* C$_6$H$_4$Br$_2$O$_2$Se (Pc, monoclinic): rVV10 (remark: doubtful) hole mass (harmonic mean over directions) 4.397 m_e
* dolomite CaMgC2O6 (R-3): optB88-vdW (remark: doubtful) hole mass (harmonic mean over directions) 4.084 m_e
* Ni$_4$Ti$_2$Hf$_2$Si$_3$Ge (Cm, monoclinic): DFT (PBEsol) (remark: doubtful) hole mass (harmonic mean over directions) 0.880 m_e
* SiSe$_2$ (I$\bar{4}$2d, tetragonal), pressurized to 6 GPa: DFT (PBEsol) hole mass (harmonic mean over directions) 0.337 m_e
* Tl2Ga2S3Te (Pm): r2SCAN meta-GGA hole mass (harmonic mean over directions) 0.477 m_e
* RbK3Na2Li2Te4 (Fmm2): r2SCAN meta-GGA (remark: doubtful) hole mass (harmonic mean over directions) 0.789 m_e
* Mg2In3AlO8 (R-3m): r2SCAN meta-GGA hole mass (harmonic mean over directions) 1.349 m_e
* C$_8$H$_{12}$S$_4$ (P$\bar{1}$, triclinic), pressurized to 3 GPa: HSE06+D3 (remark: doubtful) hole mass (harmonic mean over directions) 2.075 m_e
* C2H4N2S2 (P21/c), at 2 GPa: HSE06+D3(BJ) (remark: doubtful) hole mass (harmonic mean over directions) 2.188 m_e
* ordered Mg$_{0.5}$Hg$_{0.5}$Te (P3m1, trigonal): GLLB-SC hole mass (harmonic mean over directions) 0.181 m_e
* W$_2$InCsO$_8$ (P$\bar{3}$m1, trigonal): r2SCAN meta-GGA (remark: doubtful) hole mass (harmonic mean over directions) 3.268 m_e
* Mo$_2$S$_2$SeTe (C2/m, monoclinic): r2SCAN+rVV10 hole mass (harmonic mean over directions) 1.103 m_e
* beta-TaNO (P2$_1$/c, monoclinic), pressurized to 15 GPa: r2SCAN meta-GGA (remark: doubtful) hole mass (harmonic mean over directions) 1.338 m_e
* Be$_4$CsAs$_3$ (P4/mmm, tetragonal), [001] axis strained uniaxially by +3%: GLLB-SC hole mass (harmonic mean over directions) 0.312 m_e
* CdUSr$_2$O$_6$ (Fm$\bar{3}$m, cubic): r2SCAN meta-GGA (remark: doubtful) hole mass (harmonic mean over directions) 1.123 m_e
* ordered Zr$_{0.25}$Ti$_{0.75}$O$_2$ (Pm, monoclinic), [010] axis strained uniaxially by -2.4%: r2SCAN+rVV10 hole mass (harmonic mean over directions) 1.655 m_e